Calculated properties

HSE06 run on amorphous Al₀.₂₅Hf₀.₁₂₅O₀.₆₂₅, Al vacancy defect (remark: this method failed its lab check; a learned potential made the glass) finished: standard deviation over sites of the transition level above valence band (-1/-2) = 0.21 eV, standard deviation over sites of the transition level above valence band (-2/-3) = 0.25 eV, standard deviation over sites of the transition level above valence band (-1/-3) = 0.18 eV